Calculated properties

Within PET-OMAD-S (machine-learned potential), orthorhombic ordered Sn0.25Ge0.5Si0.25C (Ama2, #40) is found to have a conventional cell volume of 398.3 Å³, a number of atoms in the cell of 32 and a volume per atom of 12.45 Å³.

Within r2SCAN+rVV10, tetragonal Cl5 Cs2 Ni1 (I4mm, #107) is found to have a conventional cell volume (Z = 2) of 504.7 Å³.

Within r2SCAN+rVV10, 14H-lead iodide (P3m1, #156) is found to have a conventional cell volume of 889.5 Å³ and a number of atoms in the cell of 21.

Within HSE06, cubic Ag1 Au1 Sc2 (Fm-3m, #225) is found to have a conventional cell volume (Z = 4) of 315.8 Å³.

cubic As1 Te1 (Fm-3m, #225) was studied in PBEsol, where its conventional cell volume equals 198.8 Å³ and its number of atoms in the cell equals 8.

monoclinic Cd1 Pb2 S1 Se1 Te1 (Cm, #8) was studied in LDA, where its conventional cell volume (24 atoms) equals 623.8 Å³.

Within r2SCAN, hexagonal Au1 La2 Si3 (P-6m2, #187) is found to have a conventional cell volume of 135.8 Å³ and a number of atoms in the cell of 6.

tetragonal ordered Mg0.25Cd0.25Zn0.5Se (I-42m, #121) was studied in BLYP, where its conventional cell volume (16 atoms) equals 429.2 Å³ and its volume per atom equals 26.83 Å³.

Within SevenNet-0 (machine-learned potential), monoclinic Ag1 Al1 Cd2 S4 (C2, #5) is found to have a conventional cell volume (16 atoms) of 383.1 Å³ and a volume per atom of 23.95 Å³.

Within PBE, trigonal Al1 As3 Ga2 (P3m1, #156) is found to have a conventional cell volume of 284.1 Å³, a number of atoms in the cell of 12 and a volume per atom of 23.67 Å³.

Within TM, m-zirconia is found to have a conventional cell volume (Z = 4) of 140.7 Å³.

Within r2SCAN, SrAu6Ge (R-3m) is found to have a conventional cell volume (hexagonal axes) of 529.4 Å³, a number of atoms in the cell of 24 and a volume per atom of 22.06 Å³.

tetragonal Te8 V1 Zr1 (P422, #89) was studied in PBEsol, where its conventional cell volume (Z = 1) equals 285.1 Å³.

Within r2SCAN+D3(BJ), H4CaMgO4 (C2/m) is found to have a conventional cell volume of 183.7 Å³, a number of formula units Z of 2 and a volume per atom of 9.183 Å³.

Within r2SCAN, HfZr5Ga3N3 (Cm) is found to have a conventional cell volume of 384.6 Å³, a number of atoms in the cell of 24 and a volume per atom of 16.03 Å³.

Within PBEsol, hexagonal As1 Ni1 Pd1 (P-62m, #189) is found to have a conventional cell volume of 121.6 Å³, a number of formula units Z of 3 and a volume per atom of 13.51 Å³.

VGe2 (P6222) was studied in r2SCAN+rVV10, where its conventional cell volume equals 128.6 Å³, its number of atoms in the cell equals 9 and its volume per atom equals 14.29 Å³.

monoclinic Al5 Co2 Cu2 Ni1 (Cm, #8) was studied in PBEsol, where its conventional cell volume (20 atoms) equals 258.1 Å³ and its volume per atom equals 12.90 Å³.

Within r2SCAN, tetragonal Ir1 Rh2 Zn1 (I-4m2, #119) is found to have a conventional cell volume of 109.7 Å³, a number of atoms in the cell of 8 and a volume per atom of 13.71 Å³.

tetragonal S2 V3 (I4/mmm, #139) was studied in r2SCAN+rVV10, where its conventional cell volume (Z = 2) equals 145.9 Å³ and its volume per atom equals 14.59 Å³.

Within PBEsol, CaMo2O4 (I41/amd) is found to have a conventional cell volume (28 atoms) of 317.8 Å³.

Within r2SCAN+U, orthorhombic Cu1 F8 Sr1 Zn2 (Cmmm, #65) is found to have a conventional cell volume (24 atoms) of 319.9 Å³.

Within r2SCAN, cubic strontium titanate (Pm-3m, #221) is found to have a conventional cell volume (Z = 1) of 59.64 Å³.

orthorhombic Hf1 Lu2 O4 S1 (Amm2, #38) was studied in r2SCAN, where its conventional cell volume (Z = 4) equals 440.3 Å³.